Q: What does DFT (r2SCAN) give for cesium rubidium lutetium hydride (Cs2RbLuH6) (Fm-3m, cubic)?
A: The total spin moment per formula unit is 0.00 μB.